{"formula": "rhombohedral CrBr3", "xc": "DFT (LDA)", "cell volume (hexagonal axes, 24 atoms) [Å³]": 576.1}
{"formula": "FrAlCl4", "sg": "Pnma", "xc": "r2SCAN+rVV10", "volume of the conventional unit cell [Å³]": 767.8, "number of formula units Z": 4}
{"formula": "CaAc2Te7", "sg": "Pmmn", "xc": "r2SCAN+rVV10", "unit cell volume [Å³]": 677.6, "number of atoms in the cell": 20}
{"formula": "ZnHgS2", "sg": "Pmc21", "xc": "Stillinger-Weber (force field)", "conventional cell volume [Å³]": 178.4, "number of formula units Z": 2}
{"formula": "LiLa2AuO2Se2", "sg": "P-4m2", "xc": "DFT-PBEsol", "cell volume [Å³]": 148.9, "number of formula units Z": 1}
{"formula": "ZnInPTe", "sg": "R3m", "xc": "DFT (LDA)", "unit cell volume (hexagonal axes) [Å³]": 316.2, "number of formula units Z": 3}
{"formula": "RhCu3", "sg": "P-6m2", "xc": "r2SCAN+SOC", "unit cell volume (4 atoms) [Å³]": 48.98}
{"formula": "La2CoSb3", "sg": "Pnma", "xc": "r2SCAN+rVV10", "unit cell volume [Å³]": 689.5, "number of formula units Z": 4}
{"formula": "Pb4SSe3", "sg": "P4/mmm", "xc": "DFT-PBEsol", "conventional cell volume [Å³]": 222.2, "number of atoms in the cell": 8, "volume per atom [Å³]": 27.78}
{"formula": "Ta3WS6", "sg": "R3", "xc": "DFT-r2SCAN", "conventional cell volume (hexagonal axes) [Å³]": 527.7, "number of atoms in the cell": 30, "volume per atom [Å³]": 17.59}
{"formula": "TbCo2Si2", "sg": "I4/mmm", "xc": "PET-OMat-S (machine-learned potential)", "unit cell volume (Z = 2) [Å³]": 147.4}
{"formula": "ordered Ge0.375Si0.625", "sg": "Cm", "xc": "DFT-PBEsol", "cell volume V [Å³]": 335.5, "number of atoms in the cell": 16}